Au2MgZn (P4/mmm)
functional: MACE-MPA-0 (machine-learned potential)
unit cell volume: 67.98 Å³
number of formula units Z: 1

monoclinic Y₄Mg₃Co₂ (P2/m)
functional: r2SCAN+rVV10
unit cell volume: 216.2 Å³
number of formula units Z: 1

orthorhombic Y₃BiTe₂ (Immm)
functional: r²SCAN
unit cell volume: 360.8 Å³
number of atoms in the cell: 12

tetragonal CaYFe₂O₅ (P4/mmm)
functional: HSE12s
unit cell volume: 108.1 Å³
number of atoms in the cell: 9

Na2Ti2As2O (I4/mmm)
functional: MS2
unit cell volume (Z = 2): 249.3 Å³
volume per atom: 17.81 Å³

tetragonal AuCuBi (P4/nmm)
functional: PBE
unit cell volume (Z = 2): 125.2 Å³
volume per atom: 20.86 Å³

monoclinic Bi₂SiTe₅ (P2/m)
functional: r2SCAN+rVV10
unit cell volume: 557.9 Å³
number of atoms in the cell: 16
volume per atom: 34.87 Å³

Cu7Ge (Fm-3m)
functional: PET-OMat-S (machine-learned potential)
unit cell volume (Z = 4): 392.9 Å³

orthorhombic Si₂CGe (Pmn2₁)
functional: PET-OMat-S (machine-learned potential)
unit cell volume (8 atoms): 120.5 Å³

monoclinic PdSnAs₂ (C2/m)
functional: r²SCAN
unit cell volume: 166.2 Å³
number of atoms in the cell: 8

rhombohedral BeZnSeTe (R3m)
functional: PBEsol
unit cell volume (hexagonal axes): 265.7 Å³
number of atoms in the cell: 12

rhombohedral MgS₂ (R3̄m)
functional: HSE06
unit cell volume (hexagonal axes, Z = 3): 184.5 Å³

orthorhombic La₆ZnSb₁₅ (Imm2)
functional: r2SCAN+rVV10
unit cell volume: 1316 Å³
number of formula units Z: 2

monoclinic NiFeInO₄ (P2₁/m)
functional: r2SCAN+U
unit cell volume (14 atoms): 165.1 Å³

double perovskite Ca₂MnWO₆
functional: r2SCAN+U
unit cell volume: 240.8 Å³
number of formula units Z: 2

trigonal MgYNi₂Si₂ (P3̄m1)
functional: SCAN
unit cell volume (6 atoms): 92.48 Å³

monoclinic BiInTe₃ (P2₁/m)
functional: BLYP+D3
unit cell volume (Z = 2): 377.5 Å³

monoclinic W₂SeS₂Te (Cm)
functional: rVV10
unit cell volume: 512.1 Å³
number of atoms in the cell: 24

tetragonal YCr₉Si₄ (I4/mcm)
functional: PBE
unit cell volume: 750.4 Å³
number of atoms in the cell: 56
volume per atom: 13.40 Å³

cubic V₂CoRu (Fm3̄m)
functional: LDA
unit cell volume: 193.6 Å³
number of atoms in the cell: 16
volume per atom: 12.10 Å³

tetragonal Ta₃Ga₂ (P4/mbm)
functional: PBEsol
unit cell volume: 163.6 Å³
number of atoms in the cell: 10

L12 TmIn₃
functional: PBE
unit cell volume (4 atoms): 98.84 Å³
volume per atom: 24.71 Å³

orthorhombic TaNbP₂ (Pmm2)
functional: PBEsol
unit cell volume: 62.05 Å³
number of formula units Z: 1

orthorhombic Nb₃Mo₁₃ (Amm2)
functional: r²SCAN
unit cell volume: 512.8 Å³
number of formula units Z: 2
volume per atom: 16.03 Å³

monoclinic Co₂AgCu₄ (C2/m)
functional: PET-OMat-S (machine-learned potential)
unit cell volume (14 atoms): 174.7 Å³

rhombohedral In₆GaN₂As₅ (R3m)
functional: PBE+D4
unit cell volume (hexagonal axes): 1008 Å³
number of formula units Z: 3
volume per atom: 24.00 Å³

monoclinic Sr₂O(O₂) (C2/m)
functional: r2SCAN+rVV10
unit cell volume (Z = 2): 151.6 Å³

orthorhombic WTiSiGe₃ (Amm2)
functional: PET-OMat-S (machine-learned potential)
unit cell volume: 183.6 Å³
number of atoms in the cell: 12

trigonal NbWSiC₃ (P3m1)
functional: HSE06
unit cell volume: 73.56 Å³
number of formula units Z: 1

orthorhombic Ra₂SeBr₂ (Pnma)
functional: r2SCAN+rVV10
unit cell volume (20 atoms): 761.2 Å³

(S4Br2)(BBr3)2 (P1)
functional: r2SCAN+D4
unit cell volume (14 atoms): 453.6 Å³

orthorhombic ScIrSb (Pnma)
functional: r²SCAN
unit cell volume: 232.8 Å³
number of formula units Z: 4